Simulation summary

Ir4Ni in #87, (100) surface, 6.0 Å film by r2SCAN meta-GGA → γ_surf 3.43 J/m^2
HfZr4C4 in C2/m, (001) surface by r2SCAN meta-GGA → γ_surf 2.02 J/m^2
Sc2NiSi in #225, (331) surface, no spin by r²SCAN+rVV10 → γ_surf 1.48 J/m^2
CdAlSbS in #160, (01-18) surface by r²SCAN+rVV10 → γ_surf 0.68 J/m^2
RbK4F5 in C2/m, (110) surface, 10.8 Å film by r2SCAN meta-GGA → γ_surf 0.53 J/m^2
YbIn2 in P63/mmc, (10-11) surface by r²SCAN+rVV10 → γ_surf 1.11 J/m^2
Nb6VPd in I4/mmm, (100) surface, 9.1 Å film by HSE06 hybrid DFT (remark: doubtful: it includes the strain energy of another functional's geometry) → γ_surf 2.29 J/m^2
Ti5N4 in I4/m, (001) surface by r2SCAN meta-GGA → γ_surf 1.57 J/m^2